DFT results

We ran r2SCAN+U on the (001) facet of CaFeGaO4 (Cmcm, No. 63) (top layer half a plane of CaO2, then FeGaO2, CaO2, FeGaO2, CaO2, FeGaO2, CaO2 and FeGaO2) and found that its magnetic moment within the atomic spheres of the uppermost Fe atoms is 3.77 μ_B.
We ran r2SCAN+U on the (110) facet of Ba2MnTeO6 (Fm-3m, No. 225) (top layer 2 O, then Ba2MnTeO2) and found that its magnetic moment within the atomic spheres of the uppermost Mn atoms is 3.96 μ_B.
We ran r²SCAN on the (001) facet of Co3GaAl2 (P4/mmm, No. 123) (top layer half a plane of Ga, then Co) and found that its magnetic moment within the atomic spheres of the uppermost Co atoms is 0.91 μ_B.
When the (100) facet of GdNiIn2 (Cmcm, No. 63) (top layer GdNiIn2, then GdNiIn2) is calculated with r²SCAN, the magnetic moment within the atomic spheres of the uppermost Gd atoms is 7.18 μ_B.
When the (10-14) surface of MoF3 (R-3c) (ending in F over MoF) is calculated with r2SCAN+U, the magnetic moment within the atomic spheres of the uppermost Mo atoms is 1.53 μ_B.
We ran r²SCAN on the (10-11) surface of YCo3 (R-3m) (ending in half a plane of Y over Co) and found that its magnetic moment within the atomic spheres of the uppermost Co atoms is 1.92 μ_B and its magnetic moment within the atomic spheres of the uppermost Y atoms is 0.23 μ_B.
When the (10-1) facet of Na2Mn(NH2)4 (P2_1/c, No. 14) (top layer H, then H and Mn) is calculated with r²SCAN, the magnetic moment within the atomic spheres of the uppermost Mn atoms is 3.89 μ_B.
When the (0001) facet of Fe5Si (P-3m1, No. 164) (top layer half a plane of Si, then Fe) is calculated with r²SCAN, the magnetic moment within the atomic spheres of the uppermost Fe atoms is 2.92 μ_B.